Task: estimate the PET-OMat-S (machine-learned potential) result for Al8 Sr1 Zr1 (space group C2/m).
Answer: unit cell volume 403.3 Å³ and number of atoms in the cell 20

Q: What does r²SCAN give for MgNi3Fe5Cr3O16 (space group R3m)?
A: The unit cell volume (hexagonal axes, Z = 3) is 856.8 Å³ and the volume per atom is 10.20 Å³.

Q: What does MACE-MPA-0 (machine-learned potential) give for C1 O4 Sn1 (space group P4/nbm)?
A: The unit cell volume (12 atoms) is 111.5 Å³.

Q: What does PBEsol give for SrRu2As2 (space group I4/mmm)?
A: The unit cell volume (Z = 2) is 190.3 Å³.